DFT (r2SCAN) run on Ti3W [P21/m] finished: excess of the states just below the Fermi level over those just above = 1 %, density of states on the side that has fewer = 1.33 per eV per atom
DFT (r2SCAN) run on Ti3Si [No. 86] finished: excess of the states just below the Fermi level over those just above = -5 %, density of states on the side that has fewer = 0.77 per eV per atom